Calculations on Hg6Si2O7 in C2/m with DFT-r2SCAN yield a gap slope with pressure of -93.4 meV/GPa, a calculated gap slope with log volume of 4.32 eV, a calculated least direct gap slope with log volume of 3.21 eV and a hydrostatic bulk modulus of 46.2 GPa.
Calculations on Nb(110) [Im-3m] on top of ZnS(110) [F-43m] with r2SCAN+rVV10 (remark: this method failed a lab check: work of separation) yield a work of separation of 2.43 J/m².
With r2SCAN+rVV10, we obtain for La2YSb3 in P-3m1 a field gradient Vzz (La) of 0.33 ×10²¹ V/m², a field gradient's asymmetry (La) of 0.00, a quadrupole coupling size (La) of 1.63 MHz, a highest NQR line (La) of 0.350 MHz, a field gradient Vzz (Y) of -0.21 ×10²¹ V/m² and a field gradient's asymmetry (Y) of 0.00.
With DFT-r2SCAN, we obtain for tricalcium tellurate in R-3 a shear modulus of 51 GPa and a Young's modulus of 133 GPa.
Calculations on Ti5ZnPb2 in I4/mmm (in the Ti5ZnGa2 lattice) with BEEF-vdW yield a density of states within about 0.2 eV of the Fermi level of 0.956 states/eV per atom.
With DFT-r2SCAN, we obtain for TiVS4 in C2/m a mean spins with what they induce (V) of 1.03 μB.
With DFT-r2SCAN, we obtain for Fe2Pt in Immm an interband ε2 (3 eV) of 15 and an interband ε2 (5 eV) of 6.9.
With r2SCAN+rVV10, we obtain for CuSn3As5 in P-1 (NSP calculation) an energy of formation of -0.03 eV per atom.
Calculations on a substitutional thallium impurity at the silicon site in glassy Si0.4286N0.5714 (site average) with DFT-HSE06 (remark: this method failed its lab check in oxides; a learned potential made the glass) yield an effective correlation energy U (charge -2) of -0.68 eV.
With DFT-r2SCAN, we obtain for Ti2PdC in P63/mmc a colour CIELAB (L*) of 73, a colour CIELAB (a*) of -2, a colour CIELAB (b*) of 0.00 and a colour CIELAB (C*) of 2.
Calculations on F-43m ZnTe(110) on I-42m Cu2ZnGeSe4(101) with r2SCAN+rVV10 with HSE06 band edges yield a valence offset (film less substrate) of 0.04 eV and a conduction offset (film less substrate) of 1.28 eV.
With DFT-r2SCAN, we obtain for BaCaCuGeSi2 in Fmmm a mean Bader basin volume (Ba) of 26.1 Å³, a mean Bader basin volume (Ca) of 15.4 Å³, a mean Bader basin volume (Cu) of 20.1 Å³, a mean Bader basin volume (Ge) of 27.7 Å³ and a mean Bader basin volume (Si) of 25.4 Å³.
Calculations on NbB(010) [Cmcm] on top of Cu(100) [Fm-3m], coincidence cell 2 with r2SCAN+rVV10 yield a work of separation of 3.64 J/m², a shortest distance across of 2.48 Å and a contact potential of -0.487 eV.
With DFT (LDA), we obtain for Ti3Te2 in I4/mmm a density of states within about 0.4 eV of the Fermi level of 0.892 states/eV per atom.
With DFT-r2SCAN, we obtain for Y2GeSi2 in Immm a states at the Fermi level of 0.25 per eV per atom.
With DFT-r2SCAN, we obtain for La3Ni8In in R3m an elastic constant (C11) of 167 GPa, an elastic constant (C12) of 96.3 GPa, an elastic constant (C13) of 86.2 GPa, an elastic constant (C33) of 177 GPa, an elastic constant (C44) of 31.8 GPa and an elastic constant (C14) of -7.3 GPa.
Calculations on Nb14VMo in P4/mmm with DFT-r2SCAN (remark: metallic, and in good metals electrons carry most of the heat) yield a bulk over shear modulus of 5.71, a longitudinal sound speed of 5.03 km/s, a transverse sound speed of 1.89 km/s, a mean sound speed of 2.15 km/s, a Debye temperature of 246 K and a minimum lattice thermal conductivity of 0.72 W/(m K).
Calculations on La2YSc in R3m with r2SCAN+SOC (remark: doubtful: it includes the strain energy of another functional's geometry) yield an energy of formation of 0.07 eV per atom.
Calculations on a neutral Ba vacancy (7-fold site) in Ba2CdBi2 in Cmc21 (30-atom cell, from the pure elements) with vdW-DF3-opt2 (remark: doubtful: it includes the strain energy of another functional's geometry) yield a defect formation energy of 3.71 eV.
With Boltzmann equation in PET-MAD, on a structure that the potential relaxed and DFT didn't, with Al's mass set to 115, we obtain for AlSiSe3 in P-31m (temperature: 300, grain: 20, mass of: Al, mass: 115.0) a mean lattice thermal conductivity in grains of 20 nm at 300 K by the Boltzmann equation in a learned potential, with one element's mass changed of 1.40 W/(m K).
Calculations on Li2TbYTe4 in C2/m with r2SCAN+rVV10 (remark: 4f moments left out) yield a net moment of 0.00 μB per atom.
With r2SCAN+SOC, we obtain for Ca2PtPdSn4 in Amm2 a density of states within about 0.4 eV of the Fermi level of 0.313 states/eV per atom.
With DFT-r2SCAN, we obtain for Cu3PSe2S2 in Pmn21 a distance to the next valence band of 0.08 eV.
With r2SCAN+rVV10, we obtain for ZrI5 in P-1 a nearest neighbours (Zr–I) of 2.70 Å and a nearest neighbours (I–I) of 2.89 Å.
With DFT-r2SCAN, we obtain for Ba2Au4Zn3Al in P-4m2 a states at Fermi level with spin-orbit coupling of 0.44 per eV per atom.
Calculations on Zn3Ga in Pm-3m with DFT-r2SCAN yield an absorption of a small sphere in water (400 to 700 nm) of 5.0 μm²/μm³ and an absorption of a small sphere in water (700 to 1350 nm) of 0.54 μm²/μm³.
With r2SCAN+rVV10, we obtain for TaC2O6 in P-3 a volume of 17.6 Å³ per atom.
With r2SCAN+U, we obtain for SrYPuO6 in P-31c a net moment of 0.11 μB per atom.
With DFT-r2SCAN, we obtain for Ru21B6Sn2 in Fm-3m a density of states within about 0.4 eV of the Fermi level of 1.014 states/eV per atom.
Calculations on Y2Pt4InGe3 in P-4m2 with DFT-r2SCAN yield an absorption of a small sphere in water (400 to 700 nm) of 20 μm²/μm³ and an absorption of a small sphere in water (700 to 1350 nm) of 7.6 μm²/μm³.
Calculations on Ba3MgSi2 in Ibam (at T = 300 K) with DFT-r2SCAN yield a median free path (heat carriers) of 23 nm, a median speed (heat carriers) of 1.6 km/s and a median lifetime (heat carriers) of 15 ps.
With HSE06 with spin–orbit coupling, we obtain for BaLaAuTe3 in Cmcm a undoped conductivity over relaxation time (600 K) of 4.5e-05 ×10¹⁸ per Ω m s and a undoped conductivity over relaxation time (900 K) of 0.0036 ×10¹⁸ per Ω m s.